According to r2SCAN meta-GGA, CdInPS in Pmn21, orthorhombic has a shear modulus μ of 25 GPa and an E of 66 GPa.
According to r2SCAN with HSE06 band edges, the point defect V_O in Ba3Sc(CO3)F7 in Cmcm, orthorhombic (site 8g at 0.1 0.59 0.25, in the growth that favours it most) (remark: further charges may be stable) has a formation energy in the +2 charge state with the Fermi level at the valence band maximum of -3.38 eV, a formation energy in the +1 charge state with the Fermi level at the valence band maximum of -0.84 eV, a formation energy in the 0 charge state with the Fermi level at the valence band maximum of 2.17 eV, a formation energy in the -1 charge state with the Fermi level at the valence band maximum of 8.37 eV and a formation energy in the -2 charge state with the Fermi level at the valence band maximum of 15.23 eV.
At the r2SCAN+U level, beta-manganese dioxide in P42/mnm, tetragonal shows a u_rms of Mn along c at 298 K of 0.046 Å, an rms displacement of Mn perpendicular to c at 298 K of 0.049 Å, a u_rms of O along c at 298 K of 0.057 Å and an rms displacement of O perpendicular to c at 298 K of 0.069 Å.
According to r2SCAN+rVV10, C9H15NO4 in P-1, triclinic has a formation energy from the elements of -0.39 eV atom⁻¹.